Calculated properties

Q: What does r²SCAN+D3(BJ) give for ordered GaTe0.75Se0.25 in No. 156?
A: The cell volume V is 231.8 Å³ and the number of atoms in the cell is 8.

Task: estimate the PET-MAD-S 1.6 (machine-learned potential) result for TaNbN2 in Imm2.
Answer: conventional cell volume 86.54 Å³ and number of formula units Z 2

Q: What does r2SCAN give for Cu3RuCa2O6 in No. 12?
A: The cell volume (Z = 2) is 334.6 Å³ and the volume per atom is 13.94 Å³.

Task: estimate the LDA result for SnGeSe2 in No. 26.
Answer: unit-cell volume 186.2 Å³ and number of formula units Z 2

Q: What does r2SCAN give for SrCaHf2O6 in Pmn21?
A: The unit-cell volume (20 atoms) is 263.8 Å³.

Q: What does PBEsol give for Sn8AuPt3 in No. 148?
A: The unit cell volume (hexagonal axes) is 842.8 Å³, the number of atoms in the cell is 36 and the volume per atom is 23.41 Å³.

Task: estimate the r2SCAN result for AlIn3P2As2 in No. 35.
Answer: volume of the conventional unit cell 409.0 Å³ and number of formula units Z 2

Task: estimate the PBEsol result for PdNiGeSi in Pmc21.
Answer: cell volume V (Z = 2) 110.7 Å³

Q: What does rev-vdW-DF2 give for h-boron nitride?
A: The volume of the unit cell (Z = 2) is 35.91 Å³.

Q: What does PBEsol give for sodium tetrafluoroaurate(III) in No. 140?
A: The unit-cell volume is 337.2 Å³ and the number of atoms in the cell is 24.

Task: estimate the LDA result for Cr2ZnSe4 in No. 227.
Answer: unit-cell volume 1094 Å³, number of formula units Z 8 and volume per atom 19.54 Å³

Q: What does r2SCAN give for SnZnCa in No. 12?
A: The unit cell volume (Z = 4) is 287.5 Å³ and the volume per atom is 23.96 Å³.

Q: What does PBE give for vanadium monoantimonide in No. 63?
A: The unit-cell volume is 166.3 Å³ and the number of atoms in the cell is 8.

Task: estimate the PET-OMAD-S (machine-learned potential) result for RhAsSe in No. 198.
Answer: volume of the unit cell (12 atoms) 207.7 Å³ and volume per atom 17.31 Å³

Q: What does r2SCAN give for TaZrInGa in P4mm?
A: The cell volume V is 75.80 Å³ and the number of formula units Z is 1.

Task: estimate the PBEsol result for zincblende indium monoantimonide in No. 216.
Answer: cell volume (Z = 4) 277.3 Å³ and volume per atom 34.66 Å³